r2SCAN gives Au2Rh2Ca4CN in I4/mmm, #139 a unit cell volume of 385.9 Å³ and a number of formula units Z of 2.

r2SCAN gives NbTaS2 in P-31m, #162 a unit cell volume of 185.2 Å³, a number of atoms in the cell of 12 and a volume per atom of 15.44 Å³.

r2SCAN gives FeSi-type ruthenium monosilicide in P2_13, #198 a unit cell volume of 104.4 Å³ and a number of atoms in the cell of 8.

r2SCAN gives PbBaTeO6 in P312, #149 a unit cell volume of 149.9 Å³, a number of atoms in the cell of 9 and a volume per atom of 16.66 Å³.

PBEsol predicts that InRbPH in P6_3mc, #186 has a unit cell volume of 193.7 Å³ and a number of formula units Z of 2.

PBEsol gives AgPtSc in P2_1/m, #11 a unit cell volume (6 atoms) of 104.8 Å³.

PBE+D3(BJ) gives ReSnS2Se2 in P-6m2, #187 a unit cell volume of 125.4 Å³, a number of formula units Z of 1 and a volume per atom of 20.90 Å³.

Stillinger-Weber (force field) predicts that HgS (mercury sulfide) in P4_2/mnm, #136 has a unit cell volume of 216.8 Å³ and a number of formula units Z of 4.

r2SCAN gives CdAu2GeSe2S2 in P1, #1 a unit cell volume of 201.0 Å³ and a number of atoms in the cell of 8.

r2SCAN gives Al4Sr in I4/mmm, #139 a unit cell volume (10 atoms) of 221.9 Å³.

r2SCANh gives ReTa7La4Rb4O28 in Cm, #8 a unit cell volume (Z = 2) of 1338 Å³.

r2SCAN gives Ni3Co3MoTa in Amm2, #38 a unit cell volume (Z = 2) of 184.9 Å³ and a volume per atom of 11.55 Å³.

LDA predicts that CdPbSSe in Amm2, #38 has a unit cell volume (8 atoms) of 187.6 Å³.

r2SCAN gives CdAg2Ce in Fm-3m, #225 (remark: doubtful) a unit cell volume of 363.9 Å³ and a number of atoms in the cell of 16.

LAK predicts that LiCaP in P-62m has a unit cell volume of 175.1 Å³ and a number of atoms in the cell of 9.

r2SCAN+D3(BJ) predicts that Pt3TeSSe4 in Cm, #8 has a unit cell volume of 385.6 Å³ and a number of formula units Z of 2.

HSE06 gives TiZr2HfS6O2 in C2, #5 a unit cell volume of 531.8 Å³ and a number of formula units Z of 2.

r2SCAN+rVV10 gives CdAg2SiTe3S in Cm, #8 a unit cell volume (Z = 2) of 453.9 Å³ and a volume per atom of 28.37 Å³.

MACE-MPA-0 (machine-learned potential) predicts that Pb2SnHgTe4 in I4/mmm has a unit cell volume (32 atoms) of 1066 Å³.

r2SCAN+U gives MnO(OH) (manganese oxyhydroxide) in C2/c, #15 a unit cell volume of 318.4 Å³ and a number of atoms in the cell of 32.

r2SCAN+D3(BJ) predicts that TePBr in P3m1, #156 has a unit cell volume (3 atoms) of 79.72 Å³.

EAM (force field) predicts that ZrCuAl in P-62m (remark: doubtful: it relaxed to a cell whose proportions differ from the given one's by over 8%) has a unit cell volume of 148.3 Å³ and a number of formula units Z of 3.

PBEsol predicts that ZnCuNi2 in Fm-3m, #225 has a unit cell volume of 177.7 Å³, a number of formula units Z of 4 and a volume per atom of 11.10 Å³.

PET-OMat-S (machine-learned potential) predicts that Al4InP5 in Imm2, #44 has a unit cell volume of 436.9 Å³ and a number of formula units Z of 2.

PBE predicts that Ga3AlTa2Sc2Si4 in C2, #5 has a unit cell volume of 399.1 Å³, a number of formula units Z of 2 and a volume per atom of 16.63 Å³.

r2SCAN+D4 gives C3O3N3Cl3 in R32 a unit cell volume (hexagonal axes, 36 atoms) of 609.8 Å³ and a volume per atom of 16.94 Å³.

r2SCAN predicts that ScFeGa5 in P4/mmm has a unit cell volume of 113.4 Å³, a number of atoms in the cell of 7 and a volume per atom of 16.20 Å³.

r2SCAN+D4 gives L12 Pd3Lu a unit cell volume of 65.88 Å³ and a number of formula units Z of 1.

r2SCAN predicts that In3AlMg2Se8 in R-3m, #166 has a unit cell volume (hexagonal axes, 42 atoms) of 1052 Å³.

r2SCAN+U predicts that FeCs2O3 in Cmcm, #63 has a unit cell volume of 463.7 Å³, a number of atoms in the cell of 24 and a volume per atom of 19.32 Å³.

r2SCAN+rVV10 gives AlCd2CuTe4 in I-42m, #121 a unit cell volume (Z = 2) of 490.4 Å³ and a volume per atom of 30.65 Å³.

HSE06 predicts that K3Lu(O2)3 in P-62m has a unit cell volume of 193.7 Å³ and a number of atoms in the cell of 10.